DFT results

At the r2SCAN level, GeNi₅Zn₂ [I4/mmm] shows an E above hull of 35 meV per atom, a cohesive energy (E_coh) of 3.97 eV/atom, a D(EF) of 0.53 per eV per atom, an unenhanced Sommerfeld coefficient γ of 10.00 mJ/(mol K²) and a density of 9.11 g/cc.